amorphous Si54Al28Ge18 oxide
functional: r2SCAN+rVV10
remark: a learned potential made the glass
harmonic specific heat at 100 K: 0.252 J/(g K)
harmonic specific heat at 150 K: 0.391 J/(g K)
harmonic specific heat at 200 K: 0.507 J/(g K)
harmonic specific heat at 250 K: 0.602 J/(g K)
harmonic specific heat at 300 K: 0.681 J/(g K)
harmonic specific heat at 400 K: 0.799 J/(g K)

hafnium scandium aluminum oxynitride glass (Hf₀.₅₅Sc₀.₂₅Al₀.₂O₀.₇₁N₀.₇₁)
functional: r2SCAN+rVV10
remark: a learned potential made the glass
harmonic specific heat at 100 K: 0.129 J/(g K)
harmonic specific heat at 150 K: 0.197 J/(g K)
harmonic specific heat at 200 K: 0.252 J/(g K)
harmonic specific heat at 250 K: 0.294 J/(g K)
harmonic specific heat at 300 K: 0.326 J/(g K)
harmonic specific heat at 400 K: 0.367 J/(g K)

amorphous Mo52Ta26Ti22
functional: DFT-r2SCAN
remark: a learned potential made the glass; some cells are partly ordered
harmonic specific heat at 500 K: 0.227 J/(g K)
harmonic specific heat at 600 K: 0.229 J/(g K)

non-crystalline W₀.₆₃Ti₀.₁₉Al₀.₁₈
functional: DFT-r2SCAN
remark: a learned potential made the glass; some cells are partly ordered
harmonic specific heat at 500 K: 0.187 J/(g K)
harmonic specific heat at 600 K: 0.189 J/(g K)

non-crystalline Mo₀.₅₅B₀.₁₇Ta₀.₁₇Co₀.₁₁
functional: DFT-r2SCAN
remark: a learned potential made the glass
harmonic specific heat at 500 K: 0.257 J/(g K)
harmonic specific heat at 600 K: 0.261 J/(g K)

amorphous Ge29Sn27In23Zn21 oxide
functional: r2SCAN+rVV10
remark: a learned potential made the glass
harmonic specific heat at 100 K: 0.183 J/(g K)
harmonic specific heat at 150 K: 0.267 J/(g K)
harmonic specific heat at 200 K: 0.332 J/(g K)
harmonic specific heat at 250 K: 0.382 J/(g K)
harmonic specific heat at 300 K: 0.418 J/(g K)
harmonic specific heat at 400 K: 0.466 J/(g K)

Al₀.₇₈Hf₀.₁₆Ta₀.₀₆O₁.₆₄ glass
functional: r2SCAN+rVV10
remark: a learned potential made the glass
harmonic specific heat at 500 K: 0.644 J/(g K)
harmonic specific heat at 600 K: 0.676 J/(g K)

amorphous Si72Y28 oxynitride with 48% N
functional: r2SCAN+rVV10
remark: a learned potential made the glass
harmonic specific heat at 100 K: 0.195 J/(g K)
harmonic specific heat at 150 K: 0.315 J/(g K)
harmonic specific heat at 200 K: 0.419 J/(g K)
harmonic specific heat at 250 K: 0.505 J/(g K)
harmonic specific heat at 300 K: 0.575 J/(g K)
harmonic specific heat at 400 K: 0.679 J/(g K)

Hf₀.₇₃Ti₀.₂₇Ox glass
functional: r2SCAN+rVV10
remark: a learned potential made the glass
harmonic specific heat at 100 K: 0.128 J/(g K)
harmonic specific heat at 150 K: 0.195 J/(g K)
harmonic specific heat at 200 K: 0.249 J/(g K)
harmonic specific heat at 250 K: 0.289 J/(g K)
harmonic specific heat at 300 K: 0.319 J/(g K)
harmonic specific heat at 400 K: 0.358 J/(g K)

Ta₀.₅₂Zn₀.₁₉Ti₀.₁₇Ge₀.₁₂O₂.₀₇ glass
functional: r2SCAN+rVV10
remark: a learned potential made the glass
harmonic specific heat at 500 K: 0.430 J/(g K)
harmonic specific heat at 600 K: 0.446 J/(g K)

Se₀.₄₉Ge₀.₂₅In₀.₂As₀.₀₆ glass
functional: r2SCAN+rVV10
remark: a learned potential made the glass
harmonic specific heat at 500 K: 0.291 J/(g K)
harmonic specific heat at 600 K: 0.293 J/(g K)

amorphous In58Ge23Mg19 oxide
functional: r2SCAN+rVV10
remark: a learned potential made the glass
harmonic specific heat at 100 K: 0.183 J/(g K)
harmonic specific heat at 150 K: 0.271 J/(g K)
harmonic specific heat at 200 K: 0.339 J/(g K)
harmonic specific heat at 250 K: 0.390 J/(g K)
harmonic specific heat at 300 K: 0.427 J/(g K)
harmonic specific heat at 400 K: 0.475 J/(g K)